DFT (r2SCAN) predicts that rhombohedral Hf1 N2 Zr1 (R-3m, no. 166) has a distance between the nearest hafnium and nitrogen atoms of 2.24 Å and a distance between the nearest zirconium and nitrogen atoms of 2.31 Å.